formula	symmetry	system	functional	lattice strain perpendicular to the (110) planes [%]
chalcopyrite magnesium silicon arsenide	I4̄2d	(110)-plane biaxial strain: -1%	DFT-r2SCAN	0.854